Computed values

compound, space group, functional, perceptual lightness L*, color coordinate a*, color parameter b*, C* (CIELAB color)
AuNb2S4, P3m1, r2SCAN+rVV10, 67, -3, -4, 5